First-principles data

| Compound | Space group | Case | Theory | Result |
|---|---|---|---|---|
| Pd3Ni13 | P-6m2 | at 2.5 GPa | PBEsol | density of states within about 0.4 eV of the Fermi level 1.561 states/eV per atom; spin polarisation near the Fermi level -62.88 %; largest spin moment on one atom 0.711 μB |
| Zr8N7 | C2/m | - | LDA | density of states within about 0.4 eV of the Fermi level 0.329 states/eV per atom |
| Ni5Cu6 | C2/m | - | WC | density of states within about 0.4 eV of the Fermi level 1.242 states/eV per atom |
| WMoSi2 | P4mm | - | OFR2 | density of states within about 0.4 eV of the Fermi level 0.330 states/eV per atom |
| Sr2Mg4Sn3Ge | C222 | arsenic substituting for tin (4-fold site), 1/9 substitution | r2SCAN | density of states within about 0.4 eV of the Fermi level 0.248 states/eV per atom |
| Ba2AlTe4 | P21/m | - | rev-vdW-DF2 | density of states within about 0.4 eV of the Fermi level 0.114 states/eV per atom |
| Hf4CAs | I41md | - | HSE06 | density of states within about 0.4 eV of the Fermi level 0.336 states/eV per atom |
| GaGeSb | P-3m1 | Si substituting for Ge, 1 in 8 | vdW-DF2 | density of states within about 0.4 eV of the Fermi level 0.183 states/eV per atom |
| Au3Cu | Pm-3m | Pt substituting for Au, 1 in 24 | r2SCAN | density of states within about 0.4 eV of the Fermi level 0.266 states/eV per atom |
| TiPt | P4/mmm | neutral Ti-on-Pt antisite, 32-atom cell | r2SCAN | density of states within about 0.4 eV of the Fermi level 0.953 states/eV per atom |
| Co5NiS8 | I-4m2 | - | PBEsol | density of states within about 0.4 eV of the Fermi level 0.585 states/eV per atom |
| CaUSi4 | I-4m2 | (1,1) superlattice | PBEsol+SOC | density of states within about 0.4 eV of the Fermi level 1.085 states/eV per atom; largest spin moment on one atom 1.339 μB; largest orbital moment on one atom, in size 1.591 μB |